At the r2SCAN+rVV10 level, the (101) surface of GeTaS₃ (space group Pnma) (outermost layer Ge, subsurface S and S) shows a vacuum work function of 4.76 eV. At the PBEsol level, the (210) surface of Ti₅Te₄ (space group I4/m) shows a vacuum work function of 3.70 eV. At the r2SCAN+rVV10 level, the (001) surface of AgCu2SbTe4 (space group I-42m) (ending in half a plane of Cu over 2 Te) shows a vacuum work function of 4.79 eV. According to r2SCAN+D4, the (0001) surface of Zr₂CCl₂ (space group P3̄m1) has a vacuum work function of 4.26 eV. At the vdW-DF level, an ultrathin sheet of Ni₂AsSe₂ (two layers, turned 180°, Se over Se) shows a vacuum work function of 5.31 eV. At the r2SCAN level, the (001) surface of Sn₂Nb (space group Fddd) (outermost layer a half layer of Sn, subsurface Sn) shows a vacuum work function of 4.34 eV. According to r2SCAN, the (110) surface of AlRhY₄ (space group F4̄3m) (outermost layer 4 Y, subsurface Y) has a vacuum work function of 3.15 eV. According to PBEsol, a (11-20) film of BaMoF6 (about 11 Å thick (on the ordered crystal's own axes)) has a vacuum work function of 4.97 eV. According to r2SCAN, the (001) surface of SnAuCa (space group Imm2) (outermost layer Ca, subsurface 2 Au) has a vacuum work function of 2.43 eV. At the r2SCAN level, the (101) surface of SrAu2 (space group Imma) (ending in 2 Au over Sr) shows a vacuum work function of 4.30 eV. At the r2SCAN level, the (100) surface of Ca4ScZn5 (space group P4/mmm) (ending in 5 Zn over Ca4Sc) shows a vacuum work function of 3.87 eV. According to r2SCAN, the (110) surface of GaNiGe (space group F4̄3m) (outermost layer a half layer of GaNiGe, subsurface GaNiGe) has a vacuum work function of 4.68 eV.